{"compound": "TiVO4", "space_group": "Pmn21", "method": "r2SCAN+U", "spontaneous polarization Ps [μC/cm²]": 8.9, "upper bound on the polarization switching barrier [meV/atom]": 16.6}
{"compound": "O9Pb3TiZr2", "space_group": "Cm", "method": "r2SCAN", "spontaneous polarization Ps [μC/cm²]": 82.5, "upper bound on the polarization switching barrier [meV/atom]": 46.8, "upper bound to the double-well depth of the polar distortion [meV/atom]": 46.8, "upper limit on the intrinsic ferroelectric switching field Esw [MV/cm]": 11.9, "excess energy of the non-polar reference phase over the polar crystal [meV/atom]": 46.8}
{"compound": "O12Pb4TiZr3", "space_group": "P1", "method": "r2SCAN", "spontaneous polarization Ps [μC/cm²]": 73.7, "upper bound on the polarization switching barrier [meV/atom]": 13.3, "upper bound to the double-well depth of the polar distortion [meV/atom]": 9.6, "upper limit on the intrinsic ferroelectric switching field Esw [MV/cm]": 6.9, "excess energy of the non-polar reference phase over the polar crystal [meV/atom]": 9.6}
{"compound": "BaFe2Nb2O9", "space_group": "Fmm2", "method": "r2SCAN+U", "spontaneous polarization Ps [μC/cm²]": 9.4, "upper bound on the polarization switching barrier [meV/atom]": 0.1, "upper bound to the double-well depth of the polar distortion [meV/atom]": 0.1, "excess energy of the non-polar reference phase over the polar crystal [meV/atom]": 0.1}